First-principles data

PBEsol run on (0001) BaYS₂ surface (#166) finished: surface energy = 0.9 J/m²
r2SCAN run on (100) Cs₂TeCl₄Br₂ surface (#139), 7.5 Å thick film finished: surface energy = 0.1 J/m²
r²SCAN+rVV10 run on HgGeSb2 (I-42d), (213) surface finished: surface energy = 0.6 J/m²
LDA run on Cs2SeCl6 (Fm-3m), (110) surface, 14.5 Å film (remark: doubtful: it includes the strain energy of another functional's geometry) finished: surface energy = 0.1 J/m²
r2SCAN run on (116) TiFe₄Co₄ZnGa₂ surface (#119) finished: surface energy = 2.0 J/m²
r2SCAN run on (202̄3) Zr₂CN surface (#194) finished: surface energy = 2.2 J/m²
r2SCAN run on potassium bismuthate (KBiO₃) (#167), (011̄8)-oriented surface finished: surface energy = 0.9 J/m²
r2SCAN run on (100) ordered ZnSe₀.₅S₀.₅ surface (#33) finished: surface energy = 0.4 J/m²